[r²SCAN+rVV10] PbYBiZrO₆ (P1, triclinic): V/N = 15 Å³/atom
[PET-OMat-S (machine-learned potential)] Co₃Ga (Fm3̄m, cubic): V/N = 12 Å³/atom
[DFT (r2SCAN)] InTe₂O₅F (C222₁, orthorhombic): E_above_hull = 0.0 meV/atom, atomization energy per atom = 3.94 eV atom⁻¹, density = 5.86 g/cm3, ΔE_f with SOC = -1.485 eV atom⁻¹
[r²SCAN with HSE06 band edges] ordered Mg₀.₁₂₅Zn₀.₈₇₅O (P3m1, trigonal), lithium dopant on a magnesium site, in the growth limit that most favours this defect (remark: further charges may be stable): formation energy in the +1 charge state with the Fermi level at the valence band maximum = 2.03 eV, formation energy in the 0 charge state with the Fermi level at the valence band maximum = 1.49 eV, formation energy in the -1 charge state with the Fermi level at the valence band maximum = 2.07 eV
[DFT (r2SCAN)] GaTi₂V₂S₈ (Imm2, orthorhombic): C11 = 129 GPa, C12 = 32.9 GPa, C13 = 47.5 GPa, C22 = 139 GPa, C23 = 47.2 GPa, C33 = 113 GPa
[DFT (r2SCAN)] La₆Ge₂RuS₁₄ (P3, trigonal): B/G = 1.87, longitudinal wave speed c_L = 4.76 km/s, S-wave velocity V_S = 2.66 km/s, mean sound velocity v_m = 2.96 km/s, Θ_D = 308 K, minimum lattice contribution to the thermal conductivity = 0.68 W/mK
[DFT (r2SCAN)] LaRhIrGa2 (P4/nmm): V/N = 19 Å³/atom
[hybrid DFT (HSE06)] Cu0.25Ag0.75InTe2 (I-42d), random alloy: calculated band gap with SOC = 0.80 eV, calculated E_g bowing factor = 0.07 eV